| Formula | Space group | Case | Functional | Remark | Result |
|---|---|---|---|---|---|
| MoO6Y2 | C2/c, #15 | interstitial sulfur atom (S_i) | r2SCAN, against HSE06's band edges | - | donor level below the CBM 1.38 eV; acceptor charge transition level referenced to the VBM 2.42 eV; trap depth of the deepest defect level, relative to the nearest band edge 1.39 eV |
| Mg2ZrO4 | C2/m | interstitial Al | r2SCAN, against HSE06's band edges | - | donor level below the CBM 0.55 eV; acceptor charge transition level referenced to the VBM 5.01 eV; trap depth of the deepest defect level, relative to the nearest band edge 1.52 eV |
| ordered CdTe0.5Se0.25S0.25 | I-42m, #121 | interstitial silver atom (Ag_i) | a hydrogen-like model (on r2SCAN+rVV10's band mass) | a hydrogen-like estimate | donor level below the CBM 0.01 eV; trap depth of the deepest defect level, relative to the nearest band edge 0.01 eV |
| CdCu2GeSe2Te2 | C2, #5 | interstitial cobalt atom (Co_i) | r2SCAN+rVV10, against HSE06's band edges | - | donor level below the CBM 0.08 eV; trap depth of the deepest defect level, relative to the nearest band edge 0.11 eV |
| orthorhombic N2SiZn | - | interstitial chlorine atom (Cl_i) | r2SCAN, against HSE06's band edges | - | donor level below the CBM 1.52 eV; acceptor charge transition level referenced to the VBM 3.34 eV; trap depth of the deepest defect level, relative to the nearest band edge 1.52 eV |
| CGa3N3Si | Pm, #6 | antimony incorporated on the silicon sublattice (Sb_Si) | r2SCAN, against HSE06's band edges | - | donor level below the CBM 0.36 eV; trap depth of the deepest defect level, relative to the nearest band edge 0.36 eV |
| ScGa7N8 | Cm | interstitial Sc | a hydrogen-like model (on r2SCAN's band mass) | a hydrogen-like estimate | donor level below the CBM 0.03 eV |